DFT results

Compound  Space group  System  Functional  Remark  Result
hexagonal La2O3  P-3m1  Y on La's site next to a vacancy of La  DFT (r2SCAN)  the host may rearrange around Y_La–v_La(-1)  transition level above valence band (-1/-3) 0.88 eV
InAsS$_{3}$  Pnma  Ge substituting for As (Ge$_{As}$)  hybrid DFT (HSE06)  further charges may be stable  transition level above valence band (+1/-1) 0.77 eV; transition level below conduction band (+1/-1) 0.89 eV
SrSeO3  P21/m  Cl on O's site, site 2e at 0.83 0.25 0.89  r2SCAN with HSE06 band edges  -  transition level above valence band (+1/0) 2.96 eV; transition level below conduction band (+1/0) 2.18 eV; transition level above valence band (0/-1) 3.13 eV; transition level below conduction band (0/-1) 2.02 eV
tetragonal copper cadmium germanium selenide  -  Co substituting for Cu (Co$_{Cu}$)  r2SCAN with HSE06 band edges  further charges may be stable  transition level above valence band (+1/0) 0.79 eV; transition level below conduction band (+1/0) 0.06 eV
glassy hafnium-oxygen (33.3 at.% Hf and 66.7 at.% O)  -  Au substituting for Hf (Au$_{Hf}$), mean over sites  hybrid DFT (HSE06)  this method failed its lab check; a learned potential made the glass  transition level above valence band (-1/-3) 2.79 eV; transition level below conduction band (-1/-3) 2.82 eV
MgGeTe$_{2}$  R$\bar{3}$m  As substituting for Ge (As$_{Ge}$)  DD-RSH-CAM  -  transition level above valence band (+1/-1) 0.27 eV; transition level below conduction band (+1/-1) 0.23 eV
In2TeO6  P321  Te vacancy, site 1a at 0 0 0  r2SCAN with HSE06 band edges  -  transition level above valence band (+1/0) 2.25 eV; transition level below conduction band (+1/0) 0.84 eV; transition level above valence band (0/-2) 2.62 eV; transition level below conduction band (0/-2) 0.47 eV; transition level above valence band (-2/-3) 3.03 eV; transition level below conduction band (-2/-3) 0.06 eV
La$_{3}$BO$_{3}$N$_{2}$  Pnma  C substituting for O (C$_{O}$), site 4c at 0.4 0.25 0.42  DD-RSH-CAM  -  transition level above valence band (-1/-2) 2.42 eV; transition level below conduction band (-1/-2) 0.27 eV